Computed values

Crystal & Symmetry & Case & Theory & Remark & Result \\
\hline
La2AgSn & P4/mmm & - & r²SCAN & - & width of hyperbolic range 0.00 eV; mean interband ε2 from 800 to 2500 nm 29 \\
BiSO & I4/mmm & (100) surface, 7.8 Å film & r²SCAN & - & surface energy 0.49 J/m² \\
Sr3Y(BO3)3 & R-3 & - & GW (G0W0 from r2SCAN) & - & computed band gap 7.57 eV \\
BaGa2Se4 & Cccm & ε_biax = +2.25% in the (010) plane & vdW-DF2 & - & hole mass (harmonic mean over directions) 0.604 m_e; energy relative to the unstrained cell 5.353 meV/atom; mean in-plane stress, positive in tension 1.171 GPa \\
Ba2BiInTe5 & Cmc21 & - & r2SCAN+rVV10 shifted to the HSE06 gap & - & refractive index at long wavelengths 3.10; electronic permittivity 9.58; refractive index at 589 nm 3.81; birefringence at long wavelengths 0.248; birefringence at 589 nm 0.683; onset of direct absorption at 1 per μm 1.59 eV \\
Hf4CuGe4 & C2/m & - & r²SCAN & - & elastic constant (C11) 296 GPa; elastic constant (C12) 80.7 GPa; elastic constant (C13) 78.1 GPa; elastic constant (C22) 235 GPa; elastic constant (C23) 109 GPa; elastic constant (C33) 238 GPa \\
BaHfBi2 & R-3m & ε_biax = -2% in the (0001) plane & PET-OMat-S (machine-learned potential) & - & energy relative to the unstrained cell 4.959 meV/atom; mean in-plane stress, positive in tension -1.126 GPa \\
Sc2RhGa3 & P6_3/mmc & - & r²SCAN & - & site moments (Sc) 0.14 μB; site moments (Rh) -0.07 μB \\
V2Se9 & C2/c & - & r2SCAN+rVV10 & - & bulk modulus 20 GPa \\
CaCoP4O12 & C2/c & - & r2SCAN+U & - & bulk over shear modulus 1.74; longitudinal sound speed 5.63 km/s; transverse sound speed 3.22 km/s; mean sound speed 3.57 km/s; Debye temperature 454 K; minimum lattice thermal conductivity 1.2 W/(m K) \\
BaTeCl & C2/m & - & r²SCAN & - & volume 34.8 Å³ per atom \\
CuHgNiF6 & P42nm & - & r2SCAN+U & - & sizes of spin moments (with spin-orbit coupling, Cu) 0.81 μB; sizes of spin moments (with spin-orbit coupling, Ni) 1.73 μB; net spin moment (with spin-orbit coupling) 1.00 μB per formula unit \\
ML platinum diselenide contacted by tungsten disilicide (110) & - & - & r2SCAN+rVV10 with HSE06 band edges & this method failed a lab check: a barrier's change between two contacts, against spectra & electron barrier 0.883 eV; hole barrier 0.858 eV \\
LuNbS2O2 & C2 & - & r²SCAN & - & volume 16.9 Å³ per atom \\
Ba3VS5 & Pnma & - & r2SCAN+rVV10 shifted to the HSE06 gap & - & computed onset above band gap 0.04 eV; onset of direct absorption at 10 per μm 2.58 eV; direct absorption at 589 nm 3.2 per μm; efficiency of an ideal solar cell 0.5 μm thick by direct absorption 16.4 % \\
E-phase TiNiSi & - & - & TM & - & density of states within about 0.4 eV of the Fermi level 0.524 states/eV per atom \\